Simulation summary

Calculations on Zr3S4Te2 (P3m1) with HSE06+D3(BJ) yield a cell volume of 211.9 Å³ and a number of atoms in the cell of 9.